Computed values

| Formula | Space group | Method | Result |
|---|---|---|---|
| Sr4Zn4Sn18Ge | I-43m | r2SCAN | unit cell volume (54 atoms) 1625 Å³ |
| tetragonal Rb₃Mg₂BrCl₆ | P4/mmm | r2SCAN+rVV10 | unit cell volume (24 atoms) 661.2 Å³; volume per atom 27.55 Å³ |
| A-type Lu2O3 | P-3m1 | PBEsol | unit cell volume 64.85 Å³; number of formula units Z 1; volume per atom 12.97 Å³ |
| rhombohedral HfInS₂ | R3̄m | PBEsol | unit cell volume (hexagonal axes) 279.2 Å³; number of atoms in the cell 12 |
| orthorhombic Zn(OH)F | Cmc2₁ | r2SCAN | unit cell volume (Z = 4) 158.7 Å³ |
| monoclinic PtTa₁₆Mo₇O₄₈ | Cm | r2SCAN+U | unit cell volume 1716 Å³; number of atoms in the cell 144 |
| tetragonal Pb₄S₂SeTe | I4̄m2 | HISS | unit cell volume 466.2 Å³; number of formula units Z 2; volume per atom 29.14 Å³ |
| diamond-cubic Ge | Fd3̄m | r2SCAN | unit cell volume (8 atoms) 183.0 Å³; volume per atom 22.87 Å³ |